[r²SCAN] ordered Zr0.5Ti0.5Cu (Fm-3m): interband contribution to ε_2 at 0.5 eV = 85, interband contribution to ε_2 at 0.75 eV = 58, interband contribution to ε_2 at 1 eV = 30, interband contribution to ε_2 at 1.25 eV = 20, interband contribution to ε_2 at 1.5 eV = 14, interband contribution to ε_2 at 2 eV = 9.3
[r²SCAN] 6H-SiC (P6_3mc), +2.4% biaxial strain in the (0001) plane: a = 3.151 angstrom, c-axis lattice parameter = 15.04 angstrom, calculated density = 3.087 g/cc, average nearest-neighbor distance = 1.893 angstrom, shortest C–neighbor distance in the first coordination shell = 1.891 angstrom, distance from carbon to the furthest atom in its first coordination sphere = 1.922 angstrom; vs experiment: unstrained SiC (6H, P63mc): a = 3.081, c = 15.117 Å (high purity); unstrained SiC (α (6H), P63mc): density 3.2 g/cm³
[r²SCAN] La2Zn3Al5 (Ibam): interband contribution to ε_2 at 3 eV = 18, interband contribution to ε_2 at 5 eV = 8.1
[r²SCAN] Ti4CoNiP2 (Pm): C46 = 6.1 GPa
[r²SCAN] YbWF6 (Fm-3m): mean atomic volume = 18.8 Å³/atom
[r²SCAN+rVV10] erniggliite (Tl2SnAs2S6): energy above the convex hull = 0.0 meV/atom, cohesive energy = 3.37 eV/atom, calculated density = 5.22 g/cc, ΔH_f (incl. SOC) = -0.366 eV/atom; vs experiment: density 5.24 g/cm³ (erniggliite, X-ray density)
[r²SCAN] La4Al13 (C2/m): hyperbolic bandwidth = 0.00 eV, mean imaginary dielectric constant ε₂ due to interband transitions at wavelengths of 800 to 2500 nm = 54
[r²SCAN] Ni5AuSe8 (F-43m): magnetic moment at the Au site = -0.04 μB
[r²SCAN+rVV10] K5US5 (C2/m): net magnetic moment μ = 0.00 μ_B/atom
[r²SCAN+U and HSE06] Ca2AlCrO5 (Ima2) (remark: signs depend on the cell's orientation): d15 coefficient = -4.6 pC/N, d24 coefficient = -1.0 pC/N, d31 coefficient = -3.4 pC/N, d32 coefficient = -0.9 pC/N, d33 coefficient = 2.1 pC/N
[r²SCAN+rVV10] Zr(BH4)4 (P-43m): electric field gradient V_zz at Zr = 0.00 ×10²¹ V/m², electric field gradient V_zz at B = -1.36 ×10²¹ V/m², quadrupole asymmetry parameter for boron = 0.00, magnitude of the B quadrupole coupling constant = 1.34 MHz, highest B NQR frequency = 0.668 MHz
[r²SCAN] AlHf6TiN10 (Cm): enthalpy of formation = -1.75 eV/atom
[r²SCAN+U] LiV(PO4)F (P-1): electric field gradient V_zz at F = 7.63 ×10²¹ V/m², quadrupole asymmetry parameter for fluorine = 0.77
[r²SCAN] Rb4KZn3F12 (Im-3m): net magnetic moment μ = 0.05 μ_B/atom
[r²SCAN+rVV10] Os2OCl8 (C2/m): average Bader volume of Os = 12.7 Å3, average Bader volume of O = 12.6 Å3, average Bader volume of Cl = 28.9 Å3
[SevenNet-0 (machine-learned potential)] MoPtNi2 (Pmm2): wavenumber of the lowest-lying optical phonon at the Brillouin zone centre (negative if imaginary) = 79.85 cm-1